Calculations on 2H-WTe$_{2}$ (temperature: 600, bands: hse06, doping: 19) with Boltzmann transport with scattering in proportion to the density of states (r²SCAN's bands fitted to HSE06's, with spin-orbit coupling) yield a Seebeck coefficient with 10¹⁹ electrons per cm³ at 600 K, with scattering in proportion to the density of states of -425 μV/K and a Seebeck coefficient with 10¹⁹ holes per cm³ at 600 K, with scattering in proportion to the density of states of 307 μV/K.